Computed values

With EAM (force field), we obtain for MoSi2-type TaNi2 (remark: doubtful: it relaxed to a cell whose proportions differ from the given one's by over 8%) a unit-cell volume of 76.39 Å³ and a number of formula units Z of 2.

Calculations on Ca2Au intermetallic (space group Cmce) with r²SCAN yield a unit-cell volume (12 atoms) of 408.3 Å³.